Calculated properties

r2SCAN+rVV10 gives TlLaCdSe3 (thallium lanthanum cadmium selenide) (Cmcm, no. 63) an average volume of thallium atoms by Bader partitioning of 31.3 Å3, an average volume of lanthanum atoms by Bader partitioning of 21.9 Å3, an average volume of cadmium atoms by Bader partitioning of 19.8 Å3 and an average volume of selenium atoms by Bader partitioning of 35.1 Å3.
r2SCAN meta-GGA gives the La-Pt-Ag compound La3Pt8Ag (R3m, no. 160) a Drude plasma frequency of 3.41 eV, a root mean square (RMS) electron velocity on the Fermi surface of 3.76 ×10⁵ m/s, a figure of merit ρ0λ of 17.4 ×10⁻¹⁶ Ω m², a lowest plasma frequency ωp of 3.30 eV, a maximum plasma frequency of 3.47 eV and a resistivity × MFP along the best axis of 16.1 ×10⁻¹⁶ Ω m².
DFT (PBEsol) predicts that NbTaAl (Imma) (on the lattice of NbWAl) has a lowest zone-center optical phonon frequency (negative if imaginary) of 40.26 cm-1.
r2SCAN+rVV10 with HSE06 band edges gives a Te interstitial (Te_i) in ordered Mg0.5Cd0.5Te (Pmn2_1, no. 31) (remark: further charges may be stable) a number of unpaired spins in charge state +1 of 1, a number of unpaired spins in charge state 0 of 0.00 and a number of unpaired spins in charge state -2 of 0.00.
r2SCAN meta-GGA predicts that the Pr-Pt compound PrPt (Pnma, no. 62) has a N(EF) including spin-orbit coupling of 0.53 per eV per atom.
r2SCAN meta-GGA predicts that the Zr-Au-Zn compound Zr3Au4Zn4 (Immm, no. 71) has a NN Au–Zn separation of 2.57 angstrom, a NN Zr–Au separation of 2.99 angstrom and a closest Zr–Zr contact distance of 3.03 angstrom.
r2SCAN meta-GGA gives La4Ni2InB6 (R-3m) an ε1 at 633 nm of 15 and an absorptive part ε2 of the complex permittivity for 633 nm light of 22.
r2SCAN meta-GGA gives the Nb-Co-Ni compound NbCoNi4 (F-43m, no. 216) an average volume per atom of 11.8 A^3/atom.